First-principles data

Na5Ho4Si4O16F [I-4, No. 82]
functional: DFT-r2SCAN
electronic permittivity: 2.96
ionic permittivity: 8.35
refractive index: 1.72
birefringence: 0.014
reflectance below the gap: 0.070
electronic polarisability: 33.5 Å³ per formula unit

Sc4PTeSe2 [P2/m, No. 10]
functional: DFT-r2SCAN
electrons per atom (filled shells, Sc 3d): 1.9
band centre from the Fermi level (filled shells, Sc 3d): -3.08 eV
electrons per atom (filled shells, P 3p): 4.1
band centre from the Fermi level (filled shells, P 3p): -3.67 eV
electrons per atom (filled shells, Te 5s): 1.7
band centre from the Fermi level (filled shells, Te 5s): -12.81 eV

P4N4Br8 [P42/n]
functional: r2SCAN+rVV10
energy above hull: 0.0 meV/atom
cohesive energy: 3.24 eV/atom
density: 3.53 g/cm³
observed: density = 3.439 g/cm³ (single crystal, X-ray)

Ba3ScNb2O9 [P-3m1, No. 164]
functional: DFT-r2SCAN
elastic constant (C11): 295 GPa
elastic constant (C12): 99.5 GPa
elastic constant (C13): 104 GPa
elastic constant (C33): 292 GPa
elastic constant (C44): 102 GPa
elastic constant (C14): -6.5 GPa

SrNbIr (1 0 0) surface [P4/nmm, No. 129], 4.5 Å film
functional: r2SCAN+D3(BJ)
work function: 2.39 eV

BaTe2F10 [C2/c, No. 15]
functional: r2SCAN+rVV10
nearest neighbours (Te–F): 1.92 Å
nearest neighbours (Ba–F): 2.66 Å

PbCd2SeTe2 (0 1 0) surface [Cm, No. 8], 9.0 Å film
functional: HSE12s
surface electron affinity: 3.37 eV

ZnInPS [R3m, No. 160], C_P, in the growth that favours it most
functional: r2SCAN with HSE06 band edges
formation energy with Fermi level at valence band top (charge 0): 2.79 eV
formation energy with Fermi level at valence band top (charge -1): 2.84 eV

SrBi4S7 [Cm, No. 8]
functional: r2SCAN + SOC
valence spin splitting: 13 meV
conduction spin splitting: 97 meV
conduction spin splitting coefficient α: 1.1 eV Å

C3H5N [Pnma, No. 62]
functional: r2SCAN+rVV10
field gradient Vzz (N): -7.70 ×10²¹ V/m²
field gradient's asymmetry (N): 0.01
quadrupole coupling size (N): 3.81 MHz
highest NQR line (N): 2.87 MHz

LiNbRuSn [F-43m], 99Ru Mössbauer spectrum
functional: DFT-r2SCAN
isomer shift against Ru metal (Ru): -0.22 mm/s
quadrupole coupling (Ru): 0.00 mm/s

ZnTe [P-3m1]
functional: r2SCAN+rVV10
distance to the next valence band: 0.00 eV